MACE-MPA-0 (machine-learned potential) predicts that orthorhombic Hf₃ZrC₃P (Pmmm) has a volume of the conventional unit cell (Z = 1) of 111.6 Å³.

DFT (PBE) gives Sc3Pt5 (P4/mmm) a cell volume of 134.9 Å³, a number of formula units Z of 1 and a volume per atom of 16.86 Å³.